Simulation summary

GGA-PBE predicts that NbIrGe (Pnma) has a unit cell volume of 190.3 Å³, a number of atoms in the cell of 12 and a volume per atom of 15.86 Å³. LDA predicts that intermetallic SrNiRhGa2 (No. 129) has a unit cell volume (Z = 2) of 172.1 Å³. SCAN predicts that potassium platinum fluoride (K2PtF6) (No. 164) has a unit cell volume of 129.1 Å³, a number of formula units Z of 1 and a volume per atom of 14.34 Å³. PET-OMat-S (machine-learned potential) gives In2AlAs2Sb (No. 44) a unit cell volume of 356.2 Å³, a number of formula units Z of 2 and a volume per atom of 29.69 Å³. r²SCAN predicts that BaPtAl2 (Cmcm) has a unit cell volume (Z = 4) of 391.8 Å³. r²SCAN predicts that Ga3P2As (No. 44) has a unit cell volume (12 atoms) of 252.2 Å³. r²SCAN gives PdRhTiSe4 (Cm) a unit cell volume (Z = 2) of 271.2 Å³. GGA-PBE gives lutetium zirconium phosphide (Lu3ZrP4) (No. 221) a unit cell volume of 162.2 Å³ and a number of formula units Z of 1. r²SCAN predicts that cesium iron phosphide (CsFe2P2) (No. 139) has a unit cell volume of 204.1 Å³, a number of formula units Z of 2 and a volume per atom of 20.41 Å³. PET-OMAD-S (machine-learned potential) gives BaCa3Pd (Pm-3m) a unit cell volume of 184.6 Å³ and a number of atoms in the cell of 5. GGA-PBEsol gives Pd4Sn (P2/m) a unit cell volume (5 atoms) of 85.16 Å³ and a volume per atom of 17.03 Å³. PET-OMat-S (machine-learned potential) gives intermetallic V2PdAuNi8 (No. 115) a unit cell volume (Z = 1) of 145.0 Å³. LDA predicts that Cs4Na2Li2TeSe3 (No. 42) has a unit cell volume of 1459 Å³, a number of formula units Z of 4 and a volume per atom of 30.39 Å³. r²SCAN gives intermetallic HfRhPd2 (No. 123) a unit cell volume of 62.00 Å³ and a number of formula units Z of 1. r²SCAN predicts that lanthanum rhodium phosphide (LaRhP) (No. 198) has a unit cell volume of 250.3 Å³, a number of atoms in the cell of 12 and a volume per atom of 20.86 Å³. BEEF-vdW gives radium yttrium bismuth oxide (Ra2YBiO6) (No. 12) a unit cell volume (20 atoms) of 339.4 Å³.